Calculated properties

tetragonal Ni5SnSb (P4/mmm, tetragonal) by r2SCAN meta-GGA => interband ε2 (0.5 eV) 54, interband ε2 (0.75 eV) 71, interband ε2 (1 eV) 60, interband ε2 (1.25 eV) 46, interband ε2 (1.5 eV) 28, interband ε2 (2 eV) 15
trigonal Ag4Ga2Al3 (P3m1, trigonal) by r2SCAN meta-GGA => interband ε2 (3 eV) 9.6, interband ε2 (5 eV) 2.5
trigonal Ti6Bi2N (P-3m1, trigonal) by r2SCAN meta-GGA => interband ε2 (0.5 eV) 76, interband ε2 (0.75 eV) 50, interband ε2 (1 eV) 37, interband ε2 (1.25 eV) 32, interband ε2 (1.5 eV) 28, interband ε2 (2 eV) 18
hexagonal Sc4AuC2S (P-6m2, hexagonal) by r2SCAN meta-GGA => interband ε2 (0.5 eV) 10, interband ε2 (0.75 eV) 13, interband ε2 (1 eV) 8.6, interband ε2 (1.25 eV) 5.5, interband ε2 (1.5 eV) 4.2, interband ε2 (2 eV) 16
tetragonal FeCu2Al7 (P4/mnc, tetragonal) by r2SCAN meta-GGA => interband ε2 (3 eV) 25, interband ε2 (5 eV) 7.5
YScIr (P-62m) by r2SCAN meta-GGA => interband ε2 (3 eV) 13, interband ε2 (5 eV) 8.3
tetragonal Ca2Cu3AuGa4 (P-4m2, tetragonal) by r2SCAN meta-GGA => interband ε2 (0.5 eV) 95, interband ε2 (0.75 eV) 49, interband ε2 (1 eV) 29, interband ε2 (1.25 eV) 20, interband ε2 (1.5 eV) 19, interband ε2 (2 eV) 13
monoclinic Pd5Sb (C2/m, monoclinic) by r2SCAN meta-GGA => interband ε2 (0.5 eV) 75, interband ε2 (0.75 eV) 59, interband ε2 (1 eV) 48, interband ε2 (1.25 eV) 37, interband ε2 (1.5 eV) 28, interband ε2 (2 eV) 19
Cu2MnInS4 (I-42m) by r2SCAN meta-GGA => interband ε2 (0.5 eV) 16, interband ε2 (0.75 eV) 6.3, interband ε2 (1 eV) 2.2, interband ε2 (1.25 eV) 0.81, interband ε2 (1.5 eV) 0.51, interband ε2 (2 eV) 0.60
orthorhombic Ba2Zn3Ga (Fmmm, orthorhombic) by r2SCAN meta-GGA => interband ε2 (0.5 eV) 74, interband ε2 (0.75 eV) 39, interband ε2 (1 eV) 33, interband ε2 (1.25 eV) 27, interband ε2 (1.5 eV) 17, interband ε2 (2 eV) 7.0
PtGaSi (P4/nmm) by r2SCAN meta-GGA => interband ε2 (3 eV) 10, interband ε2 (5 eV) 7.1
monoclinic NiCu5 (Cm, monoclinic) by r2SCAN meta-GGA => interband ε2 (0.5 eV) 42, interband ε2 (0.75 eV) 36, interband ε2 (1 eV) 33, interband ε2 (1.25 eV) 27, interband ε2 (1.5 eV) 22, interband ε2 (2 eV) 15